First-principles data

r2SCAN+rVV10 run on Mg2Sn7Te10 [P4/mmm] finished: cell volume (Z = 2) = 1181 Å³
DFT-r2SCAN run on CdZnO2 [Pc] finished: unit cell volume = 100.7 Å³, number of formula units Z = 2